Computed values

| Crystal | Space group | Case | Functional | Result | measured |
|---|---|---|---|---|---|
| Mn₅Os₃ | Cmmm | - | r2SCAN+DMFT at 600 K with a fixed double counting | DMFT magnetic-ion character of the band-edge states (lesser of the two edge values, 0 if there is no gap or a broad band defines it) 0.00 % | - |
| film of Ag₃Sn(001) (Pmmn) on Y₂BiO₂(001) (I4/mmm) | - | - | r2SCAN+rVV10 | ideal work of separation 2.29 J/m^2; closest atomic contact across the interface 2.88 Å; contact potential difference V_CPD 0.361 eV | - |
| gamma-CuI | - | - | a thermal average over PBEsol's bands (fitted to HSE06's) | HSE06 conductivity effective mass of electrons 0.208 m_0 | - |
| MoSe₂ | P6̄m2 | under 1.5 GPa | DFT-PBEsol | m_h* (harmonic average over directions) 1.288 m_0; median of the optical transition energies 3.857 eV | MoSe2 (phase not stated): hole mass = 0.75 m_e (monolayer, spin-resolved, heavier of two spin-split valence bands) |